tetragonal TiH2 was studied in DFT (PBEsol), where its electrons' mean free path at 300 K equals 7.275 nm.
Within DFT (PBEsol), B1 YSe is found to have an electrons' mean free path at 300 K of 3.610 nm.
cubic V in Im-3m (under 12 GPa pressure) was studied in DFT (r2SCAN), where its electrons' mean free path at 300 K equals 1.574 nm.
Within DFT (PBEsol), rock-salt HfN in Fm-3m is found to have an electrons' mean free path at 300 K of 6.029 nm.
Within DFT (PBEsol), cubic Pt7Li in Fm-3m (in the unit cell of Pt7Cu) is found to have an electrons' mean free path at 300 K of 6.569 nm.
fluorite-type PtGa2 in Fm-3m was studied in DFT (PBEsol), where its electrons' mean free path at 300 K equals 7.751 nm.
Within DFT (PBEsol), α-Zr (+2.4% uniaxial strain parallel to [11-20]) is found to have an electrons' mean free path at 300 K of 2.637 nm.